DFT results

Task: estimate the r2SCAN meta-GGA result for Ti5CoSn3 in P6_3/mcm.
Answer: main component Vzz of the EFG tensor at Co -4.17 ×10²¹ V/m², asymmetry parameter of the electric field gradient at Co 0.00, magnitude of the Co quadrupole coupling constant 42.3 MHz, Co NQR frequency ν_NQR (highest line) 9.07 MHz, main component Vzz of the EFG tensor at Sn -11.9 ×10²¹ V/m² and asymmetry parameter of the electric field gradient at Sn 0.62

Q: What does r2SCAN meta-GGA give for Sc6BiP2Te3 in C2/m?
A: The main component Vzz of the EFG tensor at Bi is 8.39 ×10²¹ V/m², the asymmetry parameter of the electric field gradient at Bi is 0.11, the magnitude of the Bi quadrupole coupling constant is 85.6 MHz, the Bi NQR frequency ν_NQR (highest line) is 14.3 MHz, the main component Vzz of the EFG tensor at P is -0.89 ×10²¹ V/m² and the asymmetry parameter of the electric field gradient at P is 0.11.

Task: estimate the r2SCAN meta-GGA result for CaYbNi4Ge2 in P-6m2.
Answer: main component Vzz of the EFG tensor at Ca -3.34 ×10²¹ V/m², asymmetry parameter of the electric field gradient at Ca 0.00, magnitude of the Ca quadrupole coupling constant 3.29 MHz, Ca NQR frequency ν_NQR (highest line) 0.705 MHz, main component Vzz of the EFG tensor at Ge 13.1 ×10²¹ V/m² and asymmetry parameter of the electric field gradient at Ge 0.00

Q: What does r2SCAN+rVV10 give for C6H6LiNO4 in P2_1/c?
A: The main component Vzz of the EFG tensor at Li is -0.066 ×10²¹ V/m², the asymmetry parameter of the electric field gradient at Li is 0.43, the magnitude of the Li quadrupole coupling constant is 0.064 MHz, the Li NQR frequency ν_NQR (highest line) is 0.033 MHz, the main component Vzz of the EFG tensor at N is 4.03 ×10²¹ V/m² and the asymmetry parameter of the electric field gradient at N is 0.05.

Task: estimate the r2SCAN meta-GGA result for HfZrTiPd4P4 in Pm.
Answer: main component Vzz of the EFG tensor at Hf 10.6 ×10²¹ V/m², asymmetry parameter of the electric field gradient at Hf 0.71, magnitude of the Hf quadrupole coupling constant 862 MHz, Hf NQR frequency ν_NQR (highest line) 175 MHz, main component Vzz of the EFG tensor at Zr -2.83 ×10²¹ V/m² and asymmetry parameter of the electric field gradient at Zr 0.32

Task: estimate the r2SCAN+rVV10 result for Hg2TaF6 in Cmmm.
Answer: main component Vzz of the EFG tensor at Ta 5.23 ×10²¹ V/m², magnitude of the Ta quadrupole coupling constant 401 MHz and Ta NQR frequency ν_NQR (highest line) 85.8 MHz

Q: What does r2SCAN meta-GGA give for Hf6RuIn2 in P-62m?
A: The main component Vzz of the EFG tensor at Ru is 18.0 ×10²¹ V/m², the asymmetry parameter of the electric field gradient at Ru is 0.00, the magnitude of the Ru quadrupole coupling constant is 200 MHz, the Ru NQR frequency ν_NQR (highest line) is 59.9 MHz, the main component Vzz of the EFG tensor at In is 16.4 ×10²¹ V/m² and the asymmetry parameter of the electric field gradient at In is 0.00.

Task: estimate the r2SCAN meta-GGA result for AuZn6Ga12 in R-3.
Answer: main component Vzz of the EFG tensor at Zn 3.48 ×10²¹ V/m², asymmetry parameter of the electric field gradient at Zn 0.64, magnitude of the Zn quadrupole coupling constant 10.3 MHz and Zn NQR frequency ν_NQR (highest line) 2.88 MHz